Simulation summary

compound  symmetry  functional  result
HfZr2N  No. 36  r2SCAN  cell volume V (Z = 4) 285.9 Å³; volume per atom 17.87 Å³
EuTb2Cr2O7  No. 12  PBE+U  unit cell volume 598.6 Å³; number of formula units Z 4
Mg7S2Se2Te3  No. 160  HSE06  conventional cell volume (hexagonal axes, 42 atoms) 1181 Å³
AgGaSi2As4  No. 82  r2SCAN  cell volume 357.1 Å³; number of atoms in the cell 16; volume per atom 22.32 Å³
LiThPdGe2  No. 119  r2SCAN  volume of the unit cell (Z = 2) 186.3 Å³; volume per atom 18.63 Å³
PdHgF6  R-3  PBEsol+U  unit-cell volume (hexagonal axes, 24 atoms) 334.0 Å³; volume per atom 13.92 Å³
RbICl6  R-3m  HSE06  unit cell volume (hexagonal axes) 808.3 Å³; number of atoms in the cell 24
Ge3N4  No. 220  r2SCAN  unit cell volume 317.2 Å³; number of formula units Z 4